We ran DFT (r2SCAN) on Mo2P3 in P63/mmc and found that its formation energy is -0.4 eV/atom.
We ran DFT-PBE on Cu5LuS4 in P21/m and found that its formation energy is -0.6 eV/atom.
When NbCrO4 in I41md is calculated with r²SCAN+U, the formation energy is -2.7 eV/atom.
When MnBr in C2/m is calculated with r²SCAN+U, the formation energy is -0.7 eV/atom.
We ran DFT (r2SCAN) on Cu2O3 in R-3c and found that its formation energy is -0.6 eV/atom.
When BaSbS3 in P21/c is calculated with r²SCAN+rVV10, the formation energy is -1.2 eV/atom.
When AlLuCaO4 in C2 is calculated with DFT (r2SCAN), the formation energy is -3.5 eV/atom.
We ran DFT-PBE on MoNb in Pm-3m (1 + 1 superlattice) and found that its formation energy is -0.1 eV/atom.
We ran r²SCAN+rVV10 on ordered MoSe1.5S0.5 in P-6m2 and found that its formation energy is -0.8 eV/atom.
We ran DFT-PBEsol on ordered InAs0.75Sb0.25 in I-42m and found that its formation energy is -0.2 eV/atom.
When Cu3CaNa2O6 in P-1 is calculated with DFT (r2SCAN), the formation energy is -1.4 eV/atom.
We ran optB88-vdW on InAl2N3 in P-3m1 and found that its formation energy is -0.9 eV/atom.
We ran hybrid DFT (HSE06) on ZnCaTl2F6 in Fm-3m and found that its formation energy is -2.7 eV/atom.
We ran r²SCAN+U on RuFeCl6 in P312 and found that its formation energy is -0.9 eV/atom.
We ran DFT (r2SCAN) on Nb3Th2KO12 in Cmc21 and found that its formation energy is -3.3 eV/atom.
When Pb5Sr3TeBr14 in Pm is calculated with HSE06+D3, the formation energy is -1.5 eV/atom.
We ran DFT (r2SCAN) on IrPa3 in Pnma and found that its formation energy is -0.4 eV/atom.
When Be2CuBS4 in I-4 is calculated with DFT (r2SCAN), the formation energy is -0.8 eV/atom.
We ran DFT-PBEsol on γ-Mg2SiO4 and found that its formation energy is -2.9 eV/atom. Experiment gives it a formation enthalpy of -512 kcal/mol, or -3.17 eV/atom (spinel, 298 K).
When TaWSi in P-62m is calculated with DFT (r2SCAN), the formation energy is -0.4 eV/atom.
We ran r²SCAN+rVV10 on SnO2H2 in Fdd2 and found that its formation energy is -1.1 eV/atom. Measurements on SnO2H2 (phase not stated) find a formation enthalpy of -578.6 kJ/mol (298 K).
When cubic ZrC is calculated with DFT-PBEsol, the formation energy is -0.9 eV/atom. As measured, ZrC (Fm-3m) has a formation enthalpy of -44.1 kcal/mol (298 K).
We ran DFT (r2SCAN) on InGaF4 in Cmcm and found that its formation energy is -2.5 eV/atom.
We ran r²SCAN+U on O3-type FeNaO2 and found that its formation energy is -1.8 eV/atom. Experimentally, it has a formation enthalpy of -698 kJ/mol (trigonal, 298 K).
We ran r²SCAN+rVV10 on Mo3Si4 in I4/mmm and found that its formation energy is -0.2 eV/atom.
We ran DFT (r2SCAN) on Sc2MgGaSi in Pmc21 and found that its formation energy is -0.6 eV/atom.
When Al4Zn2Li4Si5 in I-4 is calculated with DFT (r2SCAN), the formation energy is -0.2 eV/atom.
When PtHg2Cl7 in P-1 is calculated with r²SCAN+rVV10, the formation energy is -0.7 eV/atom.
When zinc-blende ZnS is calculated with PET-OMAD-S (machine-learned potential), the formation energy is -0.8 eV/atom. Experimentally, it has a formation enthalpy of -205.2 kJ/mol (cubic, 298 K).
We ran r²SCAN+U+rVV10 on MgNiO6H6 in P1 and found that its formation energy is -1.3 eV/atom.
When KGeI3 in R3c is calculated with r²SCAN+rVV10, the formation energy is -0.8 eV/atom.
When Mg3Tl in Fm-3m is calculated with DFT-PBEsol, the formation energy is 0.0 eV/atom.